Calculated properties

With r2SCAN+rVV10, we obtain for CsMnP [P4/nmm] (at 600 K) a v_median of heat carriers along the axis of largest κ of 1.3 km s⁻¹ and a median phonon lifetime (heat-carrying modes, κ_max direction) of 7.9 ps.
With r²SCAN, we obtain for orthorhombic KIn(TeO3)2 [Pnma] (at 300 kelvin) a median speed of heat-carrying phonons along the lowest-κ direction of 1.4 km s⁻¹ and a median lifetime of the phonons responsible for heat conduction along the hardest heat-flow direction of 11 ps.